crystal, space group, theory, result
Sn2CrO6, P-31m, r²SCAN+U+rVV10, largest atomic magnetic moment 2.12 Bohr magnetons; saturation magnetisation μ_0M_s 0.24 T; absolute spin polarisation at the Fermi level 100 %; magnetic energy difference ΔE = E_other − EFM (lowest-energy other order) 36 meV per magnetic atom
cobalt(II) orthovanadate (Co3V2O8), Cmce, DFT (r2SCAN), largest atomic magnetic moment 2.52 Bohr magnetons; saturation magnetisation μ_0M_s 0.00 T; magnetic energy difference ΔE = E_other − EFM (lowest-energy other order) -39 meV per magnetic atom
AlPt5Fe2, Cmmm, DFT (r2SCAN), largest atomic magnetic moment 3.44 Bohr magnetons; saturation magnetisation μ_0M_s 0.00 T; absolute spin polarisation at the Fermi level 0.00 %; magnetic energy difference ΔE = E_other − EFM (lowest-energy other order) -125 meV per magnetic atom
CoZnAg2S3, C2, r²SCAN+rVV10, largest atomic magnetic moment 2.27 Bohr magnetons; saturation magnetisation μ_0M_s 0.00 T; magnetic energy difference ΔE = E_other − EFM (lowest-energy other order) -108 meV per magnetic atom